r2SCAN0 run on orthorhombic MoBr3 in Pmmn finished: unit cell volume (16 atoms) = 511.0 Å³